Calculated properties

At the r2SCAN, static, by perturbation theory level, monoclinic Sn4SiS6 (Cc, No. 9) shows a largest static d for like polarisations of 51.48 pm/V and a powder-averaged static d of 27.51 pm/V.